PBEsol gives AgMo [No. 129] a unit cell volume of 64.81 Å³ and a number of formula units Z of 2.
r2SCAN gives SrAg3Ga2 [No. 12] a volume of the conventional unit cell (Z = 4) of 513.8 Å³.
MACE-MPA-0 (machine-learned potential) predicts that SiZr2GeO8 [No. 115] has a cell volume of 129.8 Å³ and a number of formula units Z of 1.
r2SCAN predicts that Ga5Al3Sb6As2 [No. 8] has a unit cell volume of 877.4 Å³ and a number of formula units Z of 2.
r2SCAN predicts that Rb2TeS2F4 [No. 12] has a volume of the conventional unit cell of 411.9 Å³ and a number of atoms in the cell of 18.
HSE06 gives Ba2SrIr2O9 [No. 8] a volume of the conventional unit cell of 412.2 Å³ and a number of formula units Z of 2.
r²SCAN+U gives K2BaNi3O6 [No. 2] a volume of the unit cell (Z = 2) of 369.1 Å³.
PBE predicts that AgSbSe2 [No. 156] has a unit-cell volume (Z = 1) of 123.8 Å³.
SevenNet-l3i5 (machine-learned potential) gives Au12Sn3Sb [No. 42] a volume of the unit cell of 1283 Å³ and a number of formula units Z of 4.
r2SCAN gives BaCeW2N6 [No. 38] a unit-cell volume (20 atoms) of 281.2 Å³.
rSCAN predicts that NbP [No. 187] has a unit cell volume of 31.86 Å³ and a number of formula units Z of 1.
r2SCAN predicts that Mn12Si3Ge [No. 221] (remark: doubtful) has a conventional cell volume of 197.5 Å³, a number of formula units Z of 1 and a volume per atom of 12.34 Å³.
r²SCAN+U gives K2FePt2O6 [C2/m] a unit-cell volume of 308.0 Å³ and a number of formula units Z of 2.
r2SCAN gives MnPtBeGa [No. 119] a volume of the conventional unit cell of 103.9 Å³ and a number of formula units Z of 2.
r²SCAN+rVV10 predicts that AuSnAsTe [No. 160] has a conventional cell volume (hexagonal axes) of 357.8 Å³, a number of atoms in the cell of 12 and a volume per atom of 29.82 Å³.
r2SCAN gives CrRh4RuAl2 [No. 123] a conventional cell volume (8 atoms) of 108.8 Å³.
r2SCAN gives LaPdGeSi [No. 63] a unit cell volume (Z = 4) of 325.6 Å³ and a volume per atom of 20.35 Å³.
PBEsol predicts that Nb2W2TiC5 [No. 156] has a unit cell volume of 107.2 Å³ and a number of atoms in the cell of 10.
MACE-MPA-0 (machine-learned potential) gives AlTaCSi [No. 160] a volume of the conventional unit cell (hexagonal axes, 12 atoms) of 159.2 Å³.
HSE06 gives Cs2InCrBr6 [No. 225] (remark: not the ground state) a cell volume of 1445 Å³ and a number of atoms in the cell of 40.
r²SCAN+rVV10 predicts that Mg4SnGe11Se24 [No. 3] has a cell volume V of 989.6 Å³, a number of atoms in the cell of 40 and a volume per atom of 24.74 Å³.
PBE gives TiV4Si3 [No. 140] a cell volume V of 429.5 Å³, a number of formula units Z of 4 and a volume per atom of 13.42 Å³.
PBEsol predicts that LaHgHfAs3 [No. 11] has a volume of the unit cell (Z = 2) of 267.5 Å³.
r²SCAN+U predicts that CsFeF3 [No. 2] has a unit-cell volume of 335.0 Å³ and a number of atoms in the cell of 20.